First-principles data

Formula; Symmetry; Functional; Remark; Result
ZrV2O; Cmmm; PBEsol; -; cell volume V (Z = 2) 104.3 Å³
CsPrMgTe3; Cmcm; r2SCAN+rVV10; -; "cell volume V 939.6 Å³; number of atoms in the cell 24"
LaUN2; R-3m; r²SCAN; -; "cell volume V (hexagonal axes) 195.7 Å³; number of formula units Z 3; volume per atom 16.31 Å³"
K2HgCl4; C2/m; HSE06; -; "cell volume V 423.1 Å³; number of formula units Z 2; volume per atom 30.22 Å³"
K5AuO2S; P4/mmm; PBEsol; -; cell volume V (Z = 1) 243.1 Å³
YTiPdCu; F-43m; HISS; -; cell volume V (16 atoms) 307.2 Å³
BaSrAuAs; F-43m; LDA; -; cell volume V (Z = 4) 441.3 Å³
KMgPuCl6; P-31c; r2SCAN+U; -; cell volume V (Z = 2) 546.7 Å³
alpha-Bi2Mo3O12; -; optB86b-vdW; -; "cell volume V 952.0 Å³; number of formula units Z 4"
SrCaSe2S2; Pnc2; SevenNet-l3i5 (machine-learned potential); -; "cell volume V 293.5 Å³; number of formula units Z 2"
FeRuCl6; P312; r2SCAN+U; -; "cell volume V 195.0 Å³; number of formula units Z 1"
Ag2MgSiS4; I-4; HSE06+D3; -; cell volume V (Z = 2) 334.1 Å³
SrHfO3; P4mm; CHGNet 0.3.0 (machine-learned potential); doubtful; cell volume V (5 atoms) 71.18 Å³
In2AlGaP3As; Cm; r2SCAN+D3(BJ)-ATM; -; "cell volume V 371.8 Å³; number of atoms in the cell 16; volume per atom 23.24 Å³"
SrCaCo4N4; I422; PET-OMat-S (machine-learned potential); -; "cell volume V (20 atoms) 298.3 Å³; volume per atom 14.91 Å³"
Ta2Mn3Al; Cmmm; PBEsol; -; cell volume V (12 atoms) 160.1 Å³
TiTaCu2; P4/mmm; PET-OMat-S (machine-learned potential); -; "cell volume V (4 atoms) 58.91 Å³; volume per atom 14.73 Å³"
ScCo3B2; P6/mmm; PBEsol; -; cell volume V (Z = 1) 59.52 Å³
TaMnCo2; Fm-3m; MACE-MPA-0 (machine-learned potential); -; "cell volume V 210.8 Å³; number of formula units Z 4; volume per atom 13.17 Å³"
SrO; P63/mmc; AM05; -; "cell volume V (Z = 2) 80.06 Å³; volume per atom 20.01 Å³"
Sc2Ir2Zn; Immm; r²SCAN; -; cell volume V (10 atoms) 175.9 Å³
YLuGa2Te6; Cm; r2SCAN+D3(BJ); -; cell volume V (20 atoms) 669.2 Å³
YScN2; P4/mmm; PW91; -; "cell volume V 52.81 Å³; number of formula units Z 1"
B2Al5P7; R3m; GFN1-xTB (tight binding); -; "cell volume V (hexagonal axes) 790.9 Å³; number of formula units Z 3"